RbCeON (R3m, #160)
functional: r2SCAN meta-GGA
magnitude of CQ(N): 0.750 MHz
maximum nitrogen nuclear quadrupole resonance (NQR) frequency: 0.562 MHz

Zr6TlAl6C9Sb2 (P-3m1, #164)
functional: r2SCAN+rVV10
particle flatness (Wulff model): 5.02
relative area of the most exposed facet family in the Wulff construction: 73 %
⟨γ⟩_Wulff: 0.86 J/m²
E_f of a 5 nm nanoparticle: -0.423 eV atom⁻¹

Rb2AgTaSe4 (Fddd, #70)
functional: r2SCAN+rVV10
zz component of the Ta electric-field-gradient tensor in its principal axis system: -4.34 ×10²¹ V/m²
EFG asymmetry parameter η at the Ta site: 0.19
magnitude of CQ(Ta): 333 MHz
maximum tantalum nuclear quadrupole resonance (NQR) frequency: 71.0 MHz
zz component of the Se electric-field-gradient tensor in its principal axis system: 10.4 ×10²¹ V/m²
EFG asymmetry parameter η at the Se site: 0.37

CuTe(001) covered by NbC(100)
functional: r2SCAN+rVV10
work per unit area to separate the interface into two free surfaces: 0.796 J/m²
minimum interfacial distance: 3.09 Å
Φ(NbC) − Φ(CuTe): -0.965 eV

BeSe, two-dimensional crystal
functional: DFT (PBEsol)
electron affinity: 2.73 eV

Cr2B (Fddd), (010) surface, ending in Cr over Cr2B2
functional: r2SCAN meta-GGA
E_surf: 3.12 J/m²

InS (R3m, #160)
functional: r2SCAN meta-GGA
distance to the convex hull: 98 meV/atom
atomisation energy per atom: 3.28 eV atom⁻¹
mass per unit volume: 5.04 g cm⁻³
measured: InS (Pnnm): density = 5.18 g/cm³

ordered In0.25Al0.75N (Cm, #8), V_In
functional: HSE06 hybrid DFT
(3-/2-) thermodynamic transition level above the valence band edge: 2.80 eV
(3-/2-) thermodynamic transition level below the conduction band edge: 0.71 eV